Calculated properties

Within r²SCAN+rVV10, the Ba2CuMgO2SeF (001) surface (P4/nmm, no. 129) is found to have a surface semilocal ionisation energy of 1.59 eV and a surface semilocal electron affinity of -0.31 eV. Within r²SCAN+rVV10, the wolframite-type NiMoO4 (010) surface is found to have a surface semilocal ionisation energy of 6.38 eV and a surface semilocal electron affinity of 4.57 eV.